First-principles data

## Pt3Zn7 [Imm2], neutral Pt vacancy
r²SCAN results
vacancy-induced Δμ_tot: 0.00 Bohr magnetons

## CuAlSTe [Cc], Cl substitutional on Te (Cl_{Te}), 1 out of 8
HSE06 results
calculated widest gap in the density of states around EF: 1.863 eV
calculated HOMO-LUMO gap: 0.000 eV

## NiAs-type TiSe
r²SCAN+D4 results
max. atomic moment: 0.97 Bohr magnetons
saturation magnetisation μ_0M_s: 0.00 T
Fermi-level spin polarization magnitude: 0.00 %
energy gain of the FM state over the most stable alternative spin configuration: -46 meV per magnetic atom

## cubic Li2S
the RPA on formation and cohesion (on r²SCAN's orbitals) results
cohesive energy E_coh from ACFDT-RPA: 3.41 eV/atom
RPA formation energy: -1.55 eV/atom
lab value: cohesive energy = 3.59 eV per atom (heats of formation), formation enthalpy = -441.4 kJ/mol (298.15 K)